{"compound": "cubic BeS(110)/tetragonal InGaP2(100) [zincblende (110)] junction", "method": "r2SCAN+rVV10", "separation work [J/m^2]": 0.275, "minimum distance across the interface d_min [angstrom]": 2.21, "interface dipole barrier [eV]": 0.0466}
{"compound": "monoclinic barium calcium nickel fluoride (BaCaNiF7)", "space_group": "P2_1/c, no. 14", "method": "r2SCAN+U", "electron effective mass along a direction 5° from [101] [m_0]": 7.4, "electron effective mass along a direction 23° from [10−1] [m_0]": 49}
{"compound": "orthorhombic intermetallic ScPdAu", "space_group": "Cmcm, no. 63", "method": "DFT-r2SCAN", "volume-normalised absorption cross-section of a small spherical particle in water over 400–700 nm [μm²/μm³]": 19, "volume-normalised absorption cross-section of a small spherical particle in water over 700–1350 nm [μm²/μm³]": 7.0}
{"compound": "tetragonal intermetallic ZrPt6Ag", "space_group": "P4/mmm, no. 123", "method": "DFT-r2SCAN", "D(E) averaged from about 0.2 eV below to about 0.2 eV above EF [states/eV per atom]": 0.827}
{"compound": "Sb2SeTe2", "space_group": "C2/m", "system": "sheet, 2 layers", "method": "SevenNet-l3i5+D3(BJ) (machine-learned potential)", "cleavage energy Ecl [J/m^2]": 0.4}
{"compound": "tetragonal intermetallic MgPd2Al2", "space_group": "P4/mbm, no. 127", "method": "DFT-r2SCAN", "unscreened free-electron (Drude) plasma energy [eV]": 5.24, "smallest eigenvalue of the unscreened plasma frequency tensor [eV]": 5.14, "energy of the lowest-lying plasmon [eV]": 14.17, "Q_LSP (−ε′/ε″) at 633 nm": 0.35, "total solar absorptance of an opaque surface [%]": 38, "visible transmittance T_vis at a film thickness of 10 nm [%]": 29}
{"compound": "orthorhombic intermetallic Ca2Pt2Cd", "space_group": "Immm, no. 71", "method": "DFT-r2SCAN", "unscreened free-electron (Drude) plasma energy [eV]": 5.05, "smallest eigenvalue of the unscreened plasma frequency tensor [eV]": 4.22, "energy of the lowest-lying plasmon [eV]": 10.22, "total solar absorptance of an opaque surface [%]": 45, "visible transmittance T_vis at a film thickness of 10 nm [%]": 35, "width of the hyperbolic region [eV]": 0.00}
{"compound": "tetragonal intermetallic MnCo5Ga2", "space_group": "I4/mmm, no. 139", "system": "(110) in-plane biaxial strain of +2%, no out-of-plane cell relaxation", "method": "DFT-PBEsol", "net magnetic moment μ [Bohr magnetons per atom]": 1.1}
{"compound": "hexagonal titanium cobalt silicide (Ti2Co3Si)", "space_group": "P6_3/mmc, no. 194", "method": "DFT-r2SCAN", "bulk modulus under hydrostatic loading [GPa]": 214}
{"compound": "orthorhombic yttrium copper selenide (Y4CuSe3)", "space_group": "Cmmm, no. 65", "method": "DFT-r2SCAN", "mean atoms-in-molecules (AIM) basin volume for Y [Å3]": 16.4, "mean atoms-in-molecules (AIM) basin volume for Cu [Å3]": 30.7, "mean atoms-in-molecules (AIM) basin volume for Se [Å3]": 31.8}
{"compound": "CaCu(AsO4)(OH)", "space_group": "P212121", "system": "at 300 K", "method": "DFT-r2SCAN", "frequency at 50% cumulative lattice thermal conductivity [cm⁻¹]": 62, "frequency at 90% cumulative lattice thermal conductivity [cm⁻¹]": 129}
{"compound": "CaMg2I6", "space_group": "C2/m", "method": "r2SCAN shifted to the HSE06 gap+SOC", "refractive index n (λ → ∞)": 2.01, "high-frequency dielectric constant": 4.06, "589 nm refractive index": 2.08, "double refraction at long wavelengths": 0.035, "optical anisotropy Δn (589 nm)": 0.042, "Abbe number Vd": 23}
{"compound": "hexagonal N2PSbTi4", "space_group": "P-6m2, no. 187", "method": "DFT-r2SCAN", "electronic density of states N(EF) with SO coupling [per eV per atom]": 0.64}
{"compound": "tantalum titanium bismuth oxide glass (Ta0.73Ti0.22Bi0.05O2.34)", "method": "r2SCAN+rVV10", "remark": "a learned potential made the glass", "mass density [g/cm3]": 6.995, "Young's modulus E [GPa]": 93.276, "⟨CN_cation⟩": 5.701, "mean bond distance [angstrom]": 1.979, "formation energy per atom (E_form) [eV/atom]": -3.015}
{"compound": "Na2Y(CO3)F3", "space_group": "Pbca", "method": "DFT-HSE06", "theoretical electronic band gap [eV]": 7.4}
{"compound": "cubic HfN(100)/hexagonal BeO(11-20) junction", "method": "r2SCAN+rVV10", "remark": "this method failed a lab check: work of separation", "separation work [J/m^2]": 2.67}